According to PBEsol+U, Zn6TiO8 (Fm-3m) has a lowest optical phonon at the zone centre (negative if imaginary) of 66.06 cm⁻¹, a mean electronic relative permittivity of 5.017, a long-wavelength refractive index (mean over directions) of 2.240 and a birefringence (extraordinary less ordinary index) of 0.000.
At the HSE level, Au2CuAgIn4Te8 (Amm2) (+1% biaxial strain in the (001) plane) shows a theoretical smallest direct gap of 0.328 eV.
At the r²SCAN level, TiCoIrSn (I-4m2) shows a lowest optical phonon at the zone centre (negative if imaginary) of 131.8 cm⁻¹.
At the PET-OMat-S (machine-learned potential) level, HfIr (P4/mmm) (on the lattice of NbIr) shows a shear modulus (Hill average) of 73.57 GPa, a Young's modulus (Hill average) of 202.6 GPa, an elastic constant C11 of 446.1 GPa, an elastic constant C12 of 163.8 GPa, an elastic constant C13 of 204.6 GPa and an elastic constant C33 of 435.7 GPa.
At the r²SCAN level, YbAlPO (Pmc21) shows an energy above hull of 125 meV/atom, a cohesive energy of 4.99 eV/atom, a density of 5.51 g/cm³ and a formation energy with spin-orbit coupling of -2.015 eV/atom.
At the r²SCAN level, Sr3Au4In4 (Immm) shows an electrons per atom (filled shells, Au 5d) of 9.7, a band centre from the Fermi level (filled shells, Au 5d) of -4.86 eV, an electrons per atom (filled shells, In 5s) of 1.4, a band centre from the Fermi level (filled shells, In 5s) of -5.50 eV, an electrons per atom (filled shells, In 5p) of 2.5 and a band centre from the Fermi level (filled shells, In 5p) of -2.79 eV.
At the r²SCAN level, a 2D sheet of La2SeSTe4 (remark: doubtful) shows a work function of 4.96 eV.
According to HSE, InS (R3m) has a theoretical least direct gap of 1.66 eV and a theoretical band gap with spin-orbit coupling of 1.66 eV. When InS (orthorhombic, Pnnm) is measured, the band gap is 2.07 eV (4.2 K). When InS (β, orthorhombic) is measured, the smallest direct gap is 2.58 eV.
At the r²SCAN level, Ba3Sr6Ir (Cmcm) shows an energy above hull of 31 meV/atom, a cohesive energy of 2.49 eV/atom, a density of 3.52 g/cm³ and a formation energy with spin-orbit coupling of -0.077 eV/atom.
At the HSE12s level, Mg replacing Ag (MgAg) (next to 6 Ag and 6 Co) in Co5Ag3 (P1) (1 in 12) (remark: doubtful: the cells may be in different spin or electronic states, so their differences needn't come from the stated change) shows a density of states within about 0.4 eV of the Fermi level of 0.230 states/eV per atom, a spin polarisation near the Fermi level of -9.81 %, a net spin moment of the cell of 42.8 μB and a largest spin moment on one atom of 2.390 μB.
At the r²SCAN level, YSc2Pd3 (P4/mmm) (at 5 GPa) shows a density of states within about 0.2 eV of the Fermi level of 0.592 states/eV per atom.
At the HSE06+D3 level, B1 SrS shows a formation energy of -2.48 eV/atom. Experimentally, SrS (Fm-3m) has a formation enthalpy of -472.4 kJ/mol (298 K).
According to GGA-PBEsol, TiIrCu (Cmcm) (at 2.5 GPa) has a lattice constant a of 2.967 Å, a lattice constant b of 13.04 Å, a lattice constant c of 4.207 Å, a density of 12.38 g/cm³, a mean distance to the nearest neighbour of 2.588 Å and a shortest distance from Cu to its first shell of neighbours of 2.585 Å.
According to HSE, Ca2Hf2S3O3 (Fmm2) (remark: doubtful: it includes the strain energy of another functional's geometry) has a formation energy of -2.67 eV/atom.
According to r²SCAN, Ho3Cu7Si4 (C2/m) has a density of 8.15 g/cm³, an energy above competing phases of 32 meV/atom and a states at Fermi level of 0.29 per eV per atom.
At the r²SCAN level, a FeRuGa6(021) slab (Cmmm) (no spin) shows a surface energy of 1.33 J/m2.
According to HSE, CoNi2Sn3 (P-3m1) (remark: doubtful: it relaxed to a cell whose proportions differ from the given one's by over 8%) has a density of states within about 0.2 eV of the Fermi level of 0.258 states/eV per atom, a shear modulus (Hill average) of 28.74 GPa, a Young's modulus (Hill average) of 79.49 GPa, an elastic constant C11 of 202.6 GPa, an elastic constant C12 of 129.6 GPa and an elastic constant C13 of 101.6 GPa.
According to r2SCAN+U, a disordered solid solution of Y0.625Ca0.375VO3 (Pnma) has a volume of 11.1 Å³/atom.
At the HSE level, ZrOS (P4/nmm) (on the lattice of UOS) shows a theoretical smallest direct gap of 2.034 eV.
According to r2SCAN with HSE06 band edges, Se replacing Te (SeTe) in arsenopyrite-type RuSbTe (in the growth that favours it most) has a formation energy with Fermi level at valence band top (charge 0) of 0.20 eV and a formation energy with Fermi level at valence band top (charge -2) of 2.63 eV.
At the HSE06+D3 level, MoSe2 (P-6m2) shows a volume of 21.9 Å³/atom.
At the r2SCAN + spin-orbit coupling level, Si (Imma) shows a valence spin splitting of 0.00 meV, a valence spin splitting coefficient α of 0.00 eV Å, a conduction spin splitting of 0.00 meV and a conduction spin splitting coefficient α of 0.00 eV Å.
According to r²SCAN, Ca3Zr2SnN6 (C2/m) (at 600 K) has a lattice thermal conductivity of 4.1 W/(m K), an isotopically pure lattice thermal conductivity of 4.1 W/(m K), a lattice thermal conductivity in 100 nm grains of 3.2 W/(m K), a lattice thermal diffusivity of 1.4 mm²/s, an isochoric heat capacity of 2.94 MJ/(m³ K) and a heat capacity weighted anharmonic linewidth percent of frequency of 6.1.
At the HSE level, Cu2TlGaS4 (I-4) shows an electron effective mass of 0.14 m_e.
At the r²SCAN level, CaMgZnF6 (P-31c) shows a mean on site force constant (Ca) of 141 N/m, a mean on site force constant (Mg) of 207 N/m, a mean on site force constant (Zn) of 192 N/m and a mean on site force constant (F) of 108 N/m.
At the r2SCAN+rVV10 with HSE06 band edges level, the SrTiN2(001)/ZnTe(100) heterojunction shows a valence offset (film less substrate) of -0.342 eV and a conduction offset (film less substrate) of -0.459 eV.
At the r²SCAN level, Zn2InGa2 (I4/mmm) shows a bulk modulus of 60 GPa.
According to r²SCAN, BaAu4In6 (P-6m2) has a reflectance (450 nm) of 68 %, a reflectance (550 nm) of 70 %, a reflectance (633 nm) of 74 % and a reflectance (650 nm) of 73 %.
According to GGA-PBEsol, Ti6CN5 (P-3m1) has a density of states within about 0.4 eV of the Fermi level of 0.368 states/eV per atom.
According to r²SCAN, Ti3RhAl2N (Fd-3m) has a formation energy of -1.15 eV/atom.
At the r²SCAN level, Ti2Ge (Pnma) shows a states at the Fermi level per eV per atom of its element (Ti 3d) of 0.83, a states at the Fermi level per eV per atom of its element (Ge 4s) of 0.008 and a states at the Fermi level per eV per atom of its element (Ge 4p) of 0.11.
At the PET-OMat-S (machine-learned potential) level, Hf2Ru3Sn (P-3m1) shows a lowest optical phonon at the zone centre (negative if imaginary) of 133.8 cm⁻¹.